ZrSe (#63) was studied in LDA, where its volume of the conventional unit cell equals 151.4 Å³, its number of atoms in the cell equals 8 and its volume per atom equals 18.92 Å³.
Ga4N2PAs (#6) was studied in HSE06, where its unit cell volume equals 129.3 Å³ and its number of formula units Z equals 1.
CuPdAu7 (#163) was studied in EAM (force field), where its conventional cell volume equals 291.6 Å³ and its number of formula units Z equals 2.
Within rSCAN, LiTl2AlCl6 (#225) is found to have a cell volume (Z = 4) of 930.3 Å³.
Within r²SCAN, Ba2CrNbSO5 (I4mm) (remark: not the ground state) is found to have a unit cell volume of 295.3 Å³, a number of formula units Z of 2 and a volume per atom of 14.77 Å³.
Bi2FeInO6 (#146) was studied in MACE-MPA-0 (machine-learned potential), where its conventional cell volume (hexagonal axes) equals 421.5 Å³ and its number of atoms in the cell equals 30.
Within r²SCAN, U2Mo3Si4 (#14) is found to have a unit cell volume of 303.7 Å³ and a number of atoms in the cell of 18.
ScTaPb2 (#38) was studied in PBEsol, where its unit cell volume (Z = 2) equals 177.8 Å³ and its volume per atom equals 22.22 Å³.
Within PET-OMat-S (machine-learned potential), CePdCd (#189) is found to have a cell volume of 208.1 Å³, a number of atoms in the cell of 9 and a volume per atom of 23.12 Å³.
Ba2NCl (#166) was studied in PET-OMat-S (machine-learned potential), where its conventional cell volume (hexagonal axes, Z = 3) equals 344.2 Å³.
SrI2 (strontium iodide) (#62) was studied in MACE-MPA-0 (machine-learned potential), where its unit cell volume equals 539.9 Å³ and its number of formula units Z equals 4.
CsCrV2O7 (#13) was studied in r2SCAN+U, where its volume of the unit cell (Z = 2) equals 293.3 Å³.